Calculated properties

Sr$_2$CuO$_4$ (I4/mmm)
functional: DFT (r2SCAN)
Fermi-level DOS projected onto Sr 4d orbitals (per eV per Sr atom): 0.011
Fermi-level DOS projected onto Cu 3d orbitals (per eV per Cu atom): 0.25
Fermi-level DOS projected onto O 2p orbitals (per eV per O atom): 0.23

Pb$_2$TiNbO$_6$ (P4/mmm), under biaxial strain of +2% in the (001) plane
functional: DFT (r2SCAN)
lowest optical phonon frequency at Γ (imaginary shown as negative): -61.30 cm^-1